* Nb4NiRu (P2/m): r²SCAN+rVV10 volume of the conventional unit cell 96.67 Å³, number of atoms in the cell 6
* ordered NiGe0.5Si0.5 (P2_1/m): GGA-PBE volume of the conventional unit cell 103.8 Å³, number of atoms in the cell 8, volume per atom 12.98 Å³
* HfZrV2Ge2 (P4mm): PET-OMat-S (machine-learned potential) volume of the conventional unit cell 101.0 Å³, number of atoms in the cell 6
* K2PtF6 (P-3m1): PET-MAD-S 1.6+D3(BJ) (machine-learned potential) volume of the conventional unit cell 128.6 Å³, number of atoms in the cell 9, volume per atom 14.28 Å³
* Si: revTPSS volume of the conventional unit cell 160.9 Å³, number of atoms in the cell 8
* Cu3Ti-type Cu3Sn: r²SCAN+rVV10 volume of the conventional unit cell (Z = 2) 110.6 Å³
* Zn4TeO3 (P-43m): MACE-MPA-0 (machine-learned potential) volume of the conventional unit cell (Z = 1) 123.3 Å³
* Sc2PbHfO6 (R3): HSE volume of the conventional unit cell (hexagonal axes, Z = 3) 390.1 Å³